Calculated properties

crystal, symmetry, system, theory, result
KNaSi₂O₅, "P2₁/c, monoclinic", -, DFT-r2SCAN, static dielectric constant κ 6.3
Th₃Pt₄Al₄, "Immm, orthorhombic", -, DFT-r2SCAN, E_f -1.20 eV/atom
Ta2Fe, P-3m1, at 2.5 GPa, PBEsol+SOC, density of states N(E) averaged over approximately EF ± 0.2 eV 0.772 states/eV per atom
CaPd3Al2, P6/mmm, -, DFT-PBEsol, arithmetic mean of the Voigt and Reuss shear moduli 59.99 GPa; E_Hill 153.9 GPa; stiffness matrix element C11 188.0 GPa; stiffness matrix element C12 62.87 GPa; stiffness matrix element C13 86.36 GPa; stiffness matrix element C33 224.7 GPa
Ti4VN4, I4/m, -, DFT-r2SCAN, worst-axis resistivity scaling figure of merit ρ0 × λ 16.0 ×10⁻¹⁶ Ω m²; spin polarization P of the electric current -18 %
Ti₃Ni₄Ga, "P4/mmm, tetragonal", -, DFT-r2SCAN, free-carrier plasma frequency 3.95 eV; Fermi-surface rms average of vF 2.83 ×10⁵ m/s; electrical resistivity times electron MFP 9.42 ×10⁻¹⁶ Ω m²; lowest free-carrier plasma energy 3.65 eV; plasma frequency along the direction where it is highest 4.50 eV; ρλ product along the best axis 7.39 ×10⁻¹⁶ Ω m²
CaCuAsO₄, "Imma, orthorhombic", n-type conduction, r2SCAN + SOC, Seebeck coefficient at 900 K and a carrier concentration of 1e+18 cm⁻³ -606 μV K⁻¹; Seebeck coefficient at 900 K and a carrier concentration of 1e+19 cm⁻³ -408 μV K⁻¹; Seebeck coefficient at 900 K and a carrier concentration of 1e+20 cm⁻³ -217 μV K⁻¹; Seebeck coefficient at 900 K and a carrier concentration of 1e+21 cm⁻³ -72 μV K⁻¹
L12 TiPd3, Pm-3m, -2.4% biaxial strain in the (111) plane, MEAM (force field), total energy per atom referenced to zero strain 17.57 meV atom⁻¹; ⟨σ∥⟩ (tension positive) -8.380 GPa
VSb(SeO3)4, P21/c, -, r2SCAN shifted to the HSE06 gap, direct absorption onset at α = 1 μm⁻¹ 3.01 eV; calculated energy difference ΔE (absorption onset minus band gap) 0.15 eV; direct absorption onset at α = 10 μm⁻¹ 5.58 eV; optical absorption coefficient for vertical transitions at a wavelength of 589 nm 0.00 per μm; maximum theoretical PV efficiency for a 0.5-micrometer-thick absorber (direct absorption only) 3.6 %
Na₃Ac₂UTe₆, "C2/m, monoclinic", -, r2SCAN+rVV10, highest spin moment in any atom-centred sphere 2.81 Bohr magnetons
Mg₂ZrIn₄, "I4/mmm, tetragonal", -, DFT-r2SCAN, mean interband ε″ (800–2500 nm) 22
ordered FrNa₃Te₁.₅Se₀.₅, "Fmm2, orthorhombic", -, DFT-PBEsol, hole effective mass mh* harmonically averaged over directions 1.297 m₀; arithmetic mean of the Voigt and Reuss shear moduli 6.03 GPa; E_Hill 16.03 GPa; Poisson's ratio from the Hill-averaged bulk and shear moduli 0.330; vL (polycrystal) 2.473 km s⁻¹
Na3Dy2(BO3)3, Amm2, -, DFT-r2SCAN, atomic volume 11.0 Å³ per atom
RhBiS, "P2₁3, cubic", "Te on the Bi site, 1 of 8 replaced", DFT-r2SCAN, lattice constant a 6.182 Å; mean distance between the dopant and its 4 nearest neighbours 2.601 Å; volume change per atom -0.129 %
Y2Au6Cd, I4/mmm, -, DFT-PBEsol, atomic volume 19.5 Å³ per atom
La8Cu2In, C2/m, -, DFT-r2SCAN, La–Cu nearest-neighbor distance 2.83 Å; La–In nearest-neighbor distance 3.39 Å